Computed values

Formula	Space group	Theory	Plasma frequency ωp [eV]	vF,rms [×10⁵ m/s]	Electrical resistivity times electron MFP [×10⁻¹⁶ Ω m²]	Smallest principal plasma frequency [eV]	Largest intraband plasma frequency [eV]	ρλ product along the best axis [×10⁻¹⁶ Ω m²]
Ni2Pt3Cu4	C2/m	r²SCAN	5.23	4.74	9.65	4.55	6.29	6.10
Sc2PtZn2	Cmmm	r²SCAN	4.94	5.65	11.8	3.55	5.98	8.60
In8Ga6Sn	R-3	r²SCAN	5.68	8.16	13.5	5.44	6.12	12.0
Sc₃RuGa₃Si₂	P6̄2m, no. 189	r²SCAN	2.49	4.13	33.6	2.27	2.88	25.0